First-principles data

| Compound | Space group | Functional | Sizes of the largest moments within atomic spheres (V) [μB] | Sizes of the largest moments within atomic spheres (S) [μB] |
|---|---|---|---|---|
| ZnVSF₅ | P1̄, No. 2 | HSE | 1.51 | 0.23 |